| Compound | Symmetry | System | Method | Remark | Result |
|---|---|---|---|---|---|
| Sn2Ge4Se2TeS3 | Cm | - | GGA-PBEsol | - | maximum phonon frequency at Γ (simulation cell) 247.4 cm^-1 |
| Al2Ni4ZrHf | P-6m2, hexagonal | - | r2SCAN meta-GGA | - | imaginary dielectric function ε_2 (interband only) at 0.5 eV 23; imaginary dielectric function ε_2 (interband only) at 0.75 eV 32; imaginary dielectric function ε_2 (interband only) at 1 eV 24; imaginary dielectric function ε_2 (interband only) at 1.25 eV 19; imaginary dielectric function ε_2 (interband only) at 1.5 eV 16; imaginary dielectric function ε_2 (interband only) at 2 eV 13 |
| KEuC2O6 | C2/c, monoclinic | - | r2SCAN meta-GGA | - | absolute difference between majority- and minority-spin VBM energies 0.30 eV; opposite-spin conduction band edge above the CBM 4.04 eV |
| GaCu4Y5 | P4/mmm, tetragonal | +2.4% [001] uniaxial strain, lateral dimensions fixed | GGA-PBEsol | doubtful | elastic strain energy 4.588 meV/atom |